DFT results

Q: What does r2SCAN+rVV10 give for CrSe2 (P63/mmc) (at 600 K)?
A: The wavenumber below which vibrational modes carry 50% of the heat current is 65 cm⁻¹ and the wavenumber below which vibrational modes carry 90% of the heat current is 114 cm⁻¹.

Q: What does r2SCAN+rVV10 give for BaV₂F₁₂ (#5)?
A: The calculated band-gap energy is 3.49 eV.

Q: What does DFT (r2SCAN) give for TaV₂Rh (#40)?
A: The principal component of the electric field gradient at the tantalum site is 25.0 ×10²¹ V/m², the tantalum electric field gradient (EFG) asymmetry parameter is 0.22, the Ta NQCC (absolute value) is 1916 MHz, the highest ν_NQR(Ta) is 409 MHz, the principal component of the electric field gradient at the rhodium site is 0.87 ×10²¹ V/m² and the rhodium electric field gradient (EFG) asymmetry parameter is 0.96.

Q: What does DFT (r2SCAN) give for CeUZn2Sb2O2 (P4mm)?
A: The spin polarization of the current is -6 %.

Q: What does r2SCAN+rVV10 give for Zn₂V₂O₇ (021) deposited on ZrS₂ (0001)?
A: The W_sep is 0.248 J m⁻², the minimum atom–atom distance between film and substrate is 2.18 angstrom and the interface dipole barrier is 0.00417 eV.

Task: estimate the hybrid DFT (HSE06) result for CrF4 (C2/c).
Answer: calculated band-gap energy 3.29 eV

Task: estimate the DFT (r2SCAN) result for ZrCu₄Ga (#216).
Answer: G-modulus 20.5 GPa, Young's modulus 58.8 GPa, Poisson coefficient 0.43, crystal density 8.36 g/cm^3, bulk modulus under hydrostatic loading 146 GPa and universal anisotropy index A^U 62

Q: What does r2SCAN+rVV10 give for Rb₂Mn₃Se₄ (#72)?
A: The principal component of the electric field gradient at the rubidium site is 1.24 ×10²¹ V/m², the rubidium electric field gradient (EFG) asymmetry parameter is 0.82, the Rb NQCC (absolute value) is 3.99 MHz, the highest ν_NQR(Rb) is 2.21 MHz, the principal component of the electric field gradient at the selenium site is -6.31 ×10²¹ V/m² and the selenium electric field gradient (EFG) asymmetry parameter is 0.18.

Task: estimate the DFT (r2SCAN) result for Pd2Ag3Au2 (C2/m).
Answer: orbital-resolved DOS at EF for Pd 4d (eV⁻¹ per Pd atom) 0.32, orbital-resolved DOS at EF for Ag 4d (eV⁻¹ per Ag atom) 0.047 and orbital-resolved DOS at EF for Au 5d (eV⁻¹ per Au atom) 0.074

Task: estimate the DFT (r2SCAN) result for La₂MgCo (#12).
Answer: absorptive part of the interband relative permittivity at 3 eV 11 and absorptive part of the interband relative permittivity at 5 eV 4.9

Q: What does DFT (r2SCAN) give for Sc₂Mg₂Cu (#139)?
A: The compression modulus is 58 GPa.

Task: estimate the AM05 result for YRh₂As₂(100) surface (#129) (8.3 Å thin film).
Answer: average DOS within approximately ±0.2 eV of the Fermi level 0.583 states/eV per atom